Computed values

ordered Cs$_{0.5}$K$_{0.5}$LiSnS$_{2}$ [Cm, monoclinic] was studied in hybrid DFT (HSE06), where its lowest optical phonon frequency at Γ (imaginary shown as negative) equals 26.26 cm^-1.

Pt7Zn3 [C2/m] was studied in DFT (r2SCAN), where its real part of the dielectric constant at a wavelength of 633 nm equals -5.3 and its imaginary part of the dielectric function at 633 nm equals 28.

FrBiTe$_{2}$ [R-3m, rhombohedral] was studied in r²SCAN+rVV10, where its francium electric field gradient (V$_{zz}$) equals -26.1 ×10²¹ V/m², its EFG asymmetry parameter η at the Fr site equals 0.00, its bismuth electric field gradient (V$_{zz}$) equals 1.48 ×10²¹ V/m², its EFG asymmetry parameter η at the Bi site equals 0.00, its magnitude of C$_{Q}$(Bi) equals 15.1 MHz and its maximum bismuth nuclear quadrupole resonance (NQR) frequency equals 2.52 MHz.

Within r²SCAN with HSE06 band edges, substitutional lithium on the strontium site in Sr(OH)$_{2}$ (strontium hydroxide) [Pnma, orthorhombic] (remark: further charges may be stable) is found to have an E(-/0) - E$_{VBM}$ of 1.82 eV and an E$_{CBM}$ - E(-/0) of 4.09 eV.

Within r²SCAN with HSE06 band edges, substitutional zirconium on the scandium site in BaLa$_{2}$Sc$_{2}$O$_{7}$ [P4$_{2}$/mnm, tetragonal] (remark: further charges may be stable) is found to have a no. of unpaired electrons for defect charge +1 of 0.00 and a no. of unpaired electrons for defect charge 0 of 1.

AgCuTlInSe$_{4}$ [I-4, tetragonal] was studied in hybrid DFT (HSE06), where its E$_{form}$ equals -0.43 eV per atom.

Within hybrid DFT (HSE06), sinoite (disilicon dinitride oxide) is found to have a calculated band gap E$_{g}$ of 6.61 eV.

Within HSE06+D3, Cu$_{2}$ZnSiSe$_{3}$S [Cm, monoclinic] is found to have a calculated minimum direct band gap of 1.96 eV, a calculated band gap with SOC of 1.93 eV, a crystal density of 5.15 g/cc and a signed distance to the hull of all other phases (positive above) of 10 meV/atom.

CuNbO$_{3}$F [P-1, triclinic] was studied in DFT (r2SCAN), where its net magnetic moment μ equals 0.00 μB per atom.

LaAu$_{2}$Al$_{2}$ [I4/mmm, tetragonal] was studied in DFT (r2SCAN), where its lanthanum 5d density of states at the Fermi energy per eV per lanthanum atom equals 0.81, its lanthanum 4f density of states at the Fermi energy per eV per lanthanum atom equals 0.090, its gold 5d density of states at the Fermi energy per eV per gold atom equals 0.094 and its aluminum 3p density of states at the Fermi energy per eV per aluminum atom equals 0.42.

Within DFT-PBEsol, Ga$_{4}$BP$_{4}$Sb [R3m, rhombohedral] is found to have a volume of 19.8 Å³/atom.

Within r²SCAN + spin-orbit coupling, holes in PtSe [P4$_{2}$/mmc, tetragonal] (remark: The undoped crystal's own electrons and holes change the coefficient by 10 μV/K or more up to 10¹⁸ per cm³ at 300 K, up to 10¹⁹ at 600 K and up to 10²⁰ at 900 K, and the second set's often at heavier doping and lower temperature too. Those values hang on the gap, and on giving electrons and holes the same relaxation time. r2SCAN usually makes a gap too narrow. HSE06 gives these bands a gap of 1.07 eV) is found to have a S at carrier concentration 1e+18 cm⁻³ and T = 900 K of 31 μV K⁻¹, a S at carrier concentration 1e+19 cm⁻³ and T = 900 K of 63 μV K⁻¹, a S at carrier concentration 1e+20 cm⁻³ and T = 900 K of 264 μV K⁻¹ and a S at carrier concentration 1e+21 cm⁻³ and T = 900 K of 204 μV K⁻¹.

Nb$_{4}$FeGe [P4/mcc, tetragonal] was studied in DFT (r2SCAN), where its worst-axis ρ$_{0λ}$ equals 27.6 ×10⁻¹⁶ Ω m².

Na$_{2}$MnTe$_{3}$ [C2/m, monoclinic] was studied in r²SCAN+rVV10, where its net magnetic moment μ equals 0.50 μB per atom.

Within r²SCAN+rVV10, HfS$_{2}$ (hafnium disulfide) [R-3m, rhombohedral] (T = 600 K) is found to have a median group velocity of heat-carrying phonons along the direction of highest thermal conductivity of 2.6 km/s and a κ-weighted median phonon lifetime for transport along the most conductive direction of 9.3 ps.

The (101) surface of Sc5TeSe5 [C2/m] was studied in DFT (r2SCAN), where its electron work function equals 3.43 eV.